monoclinic Al₃As₂Ga₂InP₄ in C2 was studied in GGA-PBEsol, where its unit-cell volume (Z = 2) equals 524.7 Å³.
Within GGA-PBE, rhombohedral AgF₂Li in R3̄m is found to have a volume of the unit cell (hexagonal axes) of 151.5 Å³ and a number of atoms in the cell of 12.
Within r²SCAN, rhombohedral AlO₆Y₃ in R3̄ is found to have a volume of the conventional unit cell (hexagonal axes, 60 atoms) of 778.6 Å³.
Within PBEsol+D3(BJ), LaLiO2 in R-3m is found to have a cell volume (hexagonal axes) of 208.6 Å³ and a number of formula units Z of 3.